Simulation summary

Crystal  Space group  Functional  Result
Li6GeI8  Fm-3m  r2SCAN+rVV10  unit cell volume 1706 Å³; number of atoms in the cell 60
NaReBr6  C2/m  r2SCAN+rVV10  cell volume V 466.4 Å³; number of formula units Z 2
inverse perovskite LiSrH3  Pm-3m  r²SCAN  volume of the unit cell 54.65 Å³; number of atoms in the cell 5
Sc3InO  Pmmm  r2SCAN-L  unit cell volume (5 atoms) 90.15 Å³; volume per atom 18.03 Å³
In5SnSb2AsTe  P1  PET-OMat-S+D3(BJ) (machine-learned potential)  volume of the unit cell (Z = 1) 341.8 Å³
Zn11GaSn  C2/m  r²SCAN  cell volume V (Z = 2) 412.4 Å³
SrMg5  P6/mmm  vdW-DF3-opt2  unit cell volume (Z = 1) 164.8 Å³; volume per atom 27.47 Å³
TiNi4Al5  P4/mmm  PBEsol  cell volume V (10 atoms) 125.3 Å³